Simulation summary

With PET-OMat-S (machine-learned potential), we obtain for Mn$_2$CuC (R$\bar{3}$m, #166) a volume of the unit cell (hexagonal axes, 12 atoms) of 129.6 Å³.
With PBE+U, we obtain for Eu$_2$Zn$_5$Pb (Cmcm, #63) a volume of the unit cell (32 atoms) of 739.5 Å³.
Calculations on ZrSn$_2$S$_3$Se$_3$ (P3m1, #156) with rev-vdW-DF2 yield a volume of the unit cell (Z = 1) of 220.1 Å³ and a volume per atom of 24.45 Å³.
With r2SCAN+rVV10, we obtain for LiBiNpS4 (Imma) a volume of the unit cell (28 atoms) of 715.7 Å³ and a volume per atom of 25.56 Å³.
With GGA-PBEsol, we obtain for MnNi$_5$Fe$_2$ (I4/mmm, #139) a volume of the unit cell (16 atoms) of 173.2 Å³ and a volume per atom of 10.83 Å³.
Calculations on AuBe5-type HfNi$_5$ with OFR2 yield a volume of the unit cell of 286.1 Å³, a number of atoms in the cell of 24 and a volume per atom of 11.92 Å³.
Calculations on In2Au3P5 (R3m) with r²SCAN yield a volume of the unit cell (hexagonal axes) of 685.3 Å³, a number of atoms in the cell of 30 and a volume per atom of 22.84 Å³.
With HSEsol, we obtain for AgCuHgGeTe$_4$ (I$\bar{4}$, #82) a volume of the unit cell of 469.0 Å³ and a number of formula units Z of 2.
With CHGNet 0.3.0 (machine-learned potential), we obtain for cubic SrHfO3 (Pm-3m) a volume of the unit cell (Z = 1) of 71.18 Å³.
With r²SCAN, we obtain for PtCo2Ge2 (P4/mbm) a volume of the unit cell (Z = 2) of 127.5 Å³.
With r2SCAN+rVV10, we obtain for NpO3F (Cm) a volume of the unit cell (10 atoms) of 143.9 Å³.
Calculations on NiPd$_2$O$_5$ (P2$_1$/c, #14) with r2SCAN+U yield a volume of the unit cell of 332.2 Å³ and a number of atoms in the cell of 32.
With PET-OMat-S (machine-learned potential), we obtain for ScInN$_2$ (P3m1, #156) a volume of the unit cell (4 atoms) of 61.14 Å³.
Calculations on ZnCP$_2$ (R$\bar{3}$m, #166) with r²SCAN yield a volume of the unit cell (hexagonal axes) of 220.4 Å³, a number of formula units Z of 3 and a volume per atom of 18.37 Å³.
Calculations on CoGeO3 (R32) with r²SCAN yield a volume of the unit cell (hexagonal axes, 30 atoms) of 292.2 Å³.
With HISS, we obtain for AgLaYAl (F$\bar{4}$3m, #216) a volume of the unit cell of 425.8 Å³ and a number of atoms in the cell of 16.
Calculations on NaIO$_3$ (Pmn2$_1$, #31) with GGA-PBEsol yield a volume of the unit cell (Z = 2) of 170.9 Å³.
Calculations on HfTaReZn (F$\bar{4}$3m, #216) with GGA-PBEsol yield a volume of the unit cell (Z = 4) of 264.5 Å³.
Calculations on InGa$_7$As$_8$ (F$\bar{4}$3m, #216) with HSE06 yield a volume of the unit cell (64 atoms) of 1512 Å³.
With PET-OMAD-S (machine-learned potential), we obtain for W$_2$RuPt (Pmm2, #25) a volume of the unit cell (4 atoms) of 59.08 Å³ and a volume per atom of 14.77 Å³.
With SevenNet-0 (machine-learned potential), we obtain for Sr$_2$BiNbO$_6$ (Pmm2, #25) a volume of the unit cell of 176.0 Å³ and a number of atoms in the cell of 10.
Calculations on Pb2HgSSe2 (Cmc21) with r²SCAN yield a volume of the unit cell (Z = 4) of 688.3 Å³ and a volume per atom of 28.68 Å³.
Calculations on TaNb$_3$C$_4$ (Pm$\bar{3}$m, #221) with WC yield a volume of the unit cell of 88.63 Å³ and a number of atoms in the cell of 8.
Calculations on SrCuHfO4 (I4mm) with PET-OMat-S (machine-learned potential) yield a volume of the unit cell of 176.9 Å³, a number of atoms in the cell of 14 and a volume per atom of 12.63 Å³.
With GGA-PBEsol, we obtain for BaCaS$_2$ (R$\bar{3}$m, #166) a volume of the unit cell (hexagonal axes, 12 atoms) of 321.6 Å³.
With r²SCAN, we obtain for MnAl$_2$Si (P6$_3$/mmc, #194) a volume of the unit cell of 109.0 Å³, a number of formula units Z of 2 and a volume per atom of 13.63 Å³.
Calculations on Ga$_3$Sb$_3$Te$_4$Se$_2$ (P$\bar{1}$, #2) with PET-OMAD-S (machine-learned potential) yield a volume of the unit cell (Z = 1) of 319.0 Å³.
With GGA-PBEsol, we obtain for Sr2TiPtO6 (I4/m) a volume of the unit cell of 238.4 Å³ and a number of atoms in the cell of 20.
Calculations on fcc La with PET-OMat-S (machine-learned potential) yield a volume of the unit cell of 146.6 Å³, a number of atoms in the cell of 4 and a volume per atom of 36.65 Å³.
Calculations on Ag2BiSbF8 (I4/mmm) with rMS-RPBEl yield a volume of the unit cell (Z = 2) of 379.6 Å³.
With r2SCAN+rVV10, we obtain for Zn$_2$GeO$_4$ (P4$_1$22, #91) a volume of the unit cell (Z = 4) of 288.4 Å³.
With r²SCAN, we obtain for Fe3Pt3Cu2 (Immm) a volume of the unit cell of 213.6 Å³ and a number of formula units Z of 2.